First-principles data

[r2SCAN meta-GGA] Co20Al3B6 (space group Fm-3m): Cp(300 K) = 644 J/(mol K), specific heat c at T = 300 K = 0.486 J/(g K), electronic part of the specific heat = 17 J/(mol K)
[r2SCAN meta-GGA] LaRu3B2 (space group P6/mmm): Cp(300 K) = 134.4 J/(mol K), specific heat c at T = 300 K = 0.289 J/(g K), electronic part of the specific heat = 3.0 J/(mol K)
[r2SCAN meta-GGA] α-Sc: Cp(300 K) = 24.5 J/(mol K), specific heat c at T = 300 K = 0.545 J/(g K), electronic part of the specific heat = 0.7 J/(mol K) [expt.: heat capacity 25.51 J/(mol K) (α, 298 K)]